Calculated properties

When AsSe₃S₂F in P1, no. 1 is calculated with r2SCAN+D3(BJ), the volume of the conventional unit cell is 175.3 Å³ and the number of atoms in the cell is 7.
When MgMn2P2 in P-3m1 is calculated with HSE (remark: doubtful), the volume of the conventional unit cell is 95.53 Å³ and the number of formula units Z is 1.
When Nb₃Ir in Pm3̄n, no. 223 is calculated with OFR2, the volume of the conventional unit cell is 134.2 Å³ and the number of atoms in the cell is 8.
We ran r2SCAN+D3(BJ)+SOC on ScI₃ in Cmcm, no. 63 and found that its volume of the conventional unit cell is 599.5 Å³ and its number of formula units Z is 4.
We ran DFT-LDA on Si₂CGe in P6̄m2, no. 187 and found that its volume of the conventional unit cell is 79.47 Å³ and its number of formula units Z is 1.
When Bi₃NbO₇ in C222₁, no. 20 is calculated with GGA-PBEsol, the volume of the conventional unit cell (44 atoms) is 646.3 Å³.
When NiSnSb2S6 in P21/c is calculated with r2SCAN+rVV10, the volume of the conventional unit cell (Z = 4) is 862.0 Å³ and the volume per atom is 21.55 Å³.
When RuV₂O₅ in C2/c, no. 15 is calculated with r2SCAN+U, the volume of the conventional unit cell (Z = 4) is 332.5 Å³.
We ran GGA-PBEsol on MgPbZnSe₃ in P3m1, no. 156 and found that its volume of the conventional unit cell (Z = 1) is 132.9 Å³.
We ran r²SCAN on W3CrB4 in Amm2 and found that its volume of the conventional unit cell (16 atoms) is 159.8 Å³ and its volume per atom is 9.990 Å³.
We ran SevenNet-0 (machine-learned potential) on ordered Sn₀.₁₂₅Ge₀.₁₂₅Si₀.₇₅O₂ in C2/m, no. 12 and found that its volume of the conventional unit cell is 421.7 Å³ and its number of atoms in the cell is 48.
We ran GGA-PBEsol on ZnP₂ in R3m, no. 160 and found that its volume of the conventional unit cell (hexagonal axes) is 138.7 Å³ and its number of formula units Z is 3.
We ran OFR2 on WZn₆ in Fm3̄m, no. 225 and found that its volume of the conventional unit cell (Z = 4) is 434.8 Å³.
We ran r2SCAN+rVV10 on Sc₅VC₄F₄ in P3m1, no. 156 and found that its volume of the conventional unit cell (14 atoms) is 166.9 Å³.
When WC-type NbN is calculated with PET-MAD-S 1.6 (machine-learned potential), the volume of the conventional unit cell is 21.92 Å³ and the number of formula units Z is 1.
We ran MACE-MPA-0 (machine-learned potential) on ZrRuSi in F-43m and found that its volume of the conventional unit cell is 221.1 Å³ and its number of formula units Z is 4.
We ran rigid-ion Morse (force field) on SiO₂ in Ibam, no. 72 and found that its volume of the conventional unit cell (36 atoms) is 434.7 Å³ and its volume per atom is 12.08 Å³.
When WMoRu₂ in Pmmm, no. 47 is calculated with DFT-LDA, the volume of the conventional unit cell is 56.50 Å³ and the number of formula units Z is 1.
When Al4P2AsSb in Pm is calculated with GGA-PBE, the volume of the conventional unit cell is 189.3 Å³ and the number of formula units Z is 1.
When Rb₂PdAsP in P2₁/m, no. 11 is calculated with rMS-RPBEl, the volume of the conventional unit cell (10 atoms) is 322.8 Å³.
We ran r²SCAN on SrBeSi in P6̄m2, no. 187 and found that its volume of the conventional unit cell (3 atoms) is 64.77 Å³.
We ran r²SCAN on orthorhombic YMnO₃ and found that its volume of the conventional unit cell (20 atoms) is 225.6 Å³ and its volume per atom is 11.28 Å³.
We ran rev-vdW-DF2 on Rb₄HCl₂Br in P2/m, no. 10 and found that its volume of the conventional unit cell (8 atoms) is 289.4 Å³.
We ran r²SCAN on CoNiZn₂ in P4/mmm, no. 123 and found that its volume of the conventional unit cell is 47.52 Å³ and its number of formula units Z is 1.